{"compound": "Ti4Nb4Ir", "space_group": "I4/mmm", "method": "DFT (PBEsol)", "volume of the conventional unit cell [Å³]": 294.8, "number of formula units Z": 2}
{"compound": "Y2NiGa", "space_group": "P4/mmm", "method": "rMS-RPBEl", "volume of the unit cell (Z = 1) [Å³]": 84.99}
{"compound": "Cu5Pt3Ni6", "space_group": "Cm", "method": "DFT (PBEsol)", "unit-cell volume [Å³]": 331.7, "number of formula units Z": 2}
{"compound": "Y4PtTe", "space_group": "P2_1/m", "method": "DFT (r2SCAN)", "unit cell volume [Å³]": 337.8, "number of atoms in the cell": 12}
{"compound": "CaNi3ZnAl", "space_group": "P2/m", "method": "DFT (r2SCAN)", "unit cell volume (Z = 1) [Å³]": 88.44}
{"compound": "WZrS2Se2", "space_group": "Pm", "method": "PBE+D3(BJ)", "unit cell volume [Å³]": 246.1, "number of atoms in the cell": 12}
{"compound": "CaAgI5Br", "space_group": "P1", "method": "hybrid DFT (HSE06)", "unit-cell volume (8 atoms) [Å³]": 319.2}
{"compound": "wurtzite CdS", "space_group": "P6_3mc", "method": "DFT (PBE)", "volume of the conventional unit cell (4 atoms) [Å³]": 104.2, "volume per atom [Å³]": 26.04}
{"compound": "SrMgSn(PO4)2", "space_group": "P-1", "method": "DFT (r2SCAN)", "volume of the conventional unit cell (Z = 2) [Å³]": 380.6, "volume per atom [Å³]": 14.64}
{"compound": "SnP2S6", "space_group": "R3", "method": "r2SCAN+rVV10", "unit cell volume (hexagonal axes, 27 atoms) [Å³]": 610.7, "volume per atom [Å³]": 22.62}
{"compound": "Pb2Mn3Se3Br4", "space_group": "C2/m", "method": "r2SCAN+U+rVV10", "unit cell volume [Å³]": 621.8, "number of formula units Z": 2, "volume per atom [Å³]": 25.91}
{"compound": "Au3NbSeTe3", "space_group": "R3m", "method": "DFT (LDA)", "volume of the unit cell (hexagonal axes) [Å³]": 670.8, "number of atoms in the cell": 24}
{"compound": "Ag3SeF", "space_group": "R3", "method": "DFT (r2SCAN)", "volume of the unit cell (hexagonal axes, 15 atoms) [Å³]": 303.3, "volume per atom [Å³]": 20.22}
{"compound": "TiSbTe", "space_group": "Immm", "method": "DFT (r2SCAN)", "cell volume (Z = 4) [Å³]": 280.2}
{"compound": "PbSnO3", "space_group": "Pca2_1", "method": "DFT (PBEsol)", "unit cell volume [Å³]": 295.7, "number of formula units Z": 4, "volume per atom [Å³]": 14.78}
{"compound": "scheelite-type ThGeO4", "method": "r2SCAN+rVV10", "unit cell volume [Å³]": 304.1, "number of atoms in the cell": 24}
{"compound": "W4Mo3", "space_group": "R-3m", "method": "DFT (PBEsol)", "conventional cell volume (hexagonal axes, Z = 3) [Å³]": 326.3}
{"compound": "Hf2InN", "space_group": "P6_3/mmc", "method": "DFT (PBEsol)", "unit-cell volume [Å³]": 131.3, "number of formula units Z": 2}
{"compound": "SrMgIn3", "space_group": "F222", "method": "r2SCAN+D3(BJ)", "unit cell volume [Å³]": 547.2, "number of atoms in the cell": 20, "volume per atom [Å³]": 27.36}
{"compound": "LaN", "space_group": "P63/mmc", "method": "DFT (r2SCAN)", "unit cell volume (Z = 2) [Å³]": 71.44}
{"compound": "PdPtAgAu", "space_group": "R3m", "method": "DFT (r2SCAN)", "conventional cell volume (hexagonal axes, 12 atoms) [Å³]": 193.7, "volume per atom [Å³]": 16.14}
{"compound": "RbMgHBr2", "space_group": "Pmmm", "method": "DFT (PBEsol)", "unit cell volume [Å³]": 119.7, "number of atoms in the cell": 5}
{"compound": "NaNbS2", "space_group": "P-6m2", "method": "hybrid DFT (HSE06)", "volume of the unit cell (4 atoms) [Å³]": 70.99, "volume per atom [Å³]": 17.75}
{"compound": "K2NiH6", "space_group": "P-3m1", "method": "DFT (r2SCAN)", "unit cell volume (Z = 1) [Å³]": 119.4}
{"compound": "RuCo2Si6", "space_group": "Immm", "method": "DFT (PBE)", "unit cell volume [Å³]": 244.8, "number of formula units Z": 2}
{"compound": "InAlNAs", "space_group": "R3m", "method": "DFT (r2SCAN)", "unit cell volume (hexagonal axes) [Å³]": 445.8, "number of atoms in the cell": 24}
{"compound": "LaCo2As4", "space_group": "Fddd", "method": "DFT (PBE)", "volume of the conventional unit cell [Å³]": 1123, "number of formula units Z": 8}
{"compound": "stannite Cu2MnGeTe4", "method": "DFT (r2SCAN)", "unit cell volume (16 atoms) [Å³]": 445.9}
{"compound": "TaMoInC", "space_group": "P-3m1", "method": "DFT (LDA)", "unit cell volume (8 atoms) [Å³]": 116.6}
{"compound": "rock-salt ScN", "method": "DFT (r2SCAN)", "unit cell volume [Å³]": 91.73, "number of atoms in the cell": 8}
{"compound": "EuYbH2I2", "space_group": "P4mm", "method": "r2SCAN+rVV10", "cell volume (Z = 1) [Å³]": 142.4}
{"compound": "Mg8Ru", "space_group": "I4/mmm", "method": "DFT (r2SCAN)", "unit-cell volume (Z = 2) [Å³]": 363.6}